Calculated properties

| Formula | Symmetry | Case | Theory | p-type zT_max at 600 K with κ$_{lat}$ extrapolated from 300 K |
|---|---|---|---|---|
| RbIn$_{5}$Te$_{8}$ | I-4m2 | temperature: 600, bands: hse06, carriers: holes, doping: 19 | derived from AMSET without the carriers' screening of phonons (r²SCAN's bands fitted to HSE06's, with spin-orbit coupling), and from the phonons' Boltzmann equation (r²SCAN+rVV10) | 0.56 |
| chalcopyrite CdSiAs$_{2}$ | I-42d | - | derived from AMSET without the carriers' screening of phonons (r²SCAN's bands fitted to HSE06's, with spin-orbit coupling), and from the phonons' Boltzmann equation (r²SCAN) | 0.296 |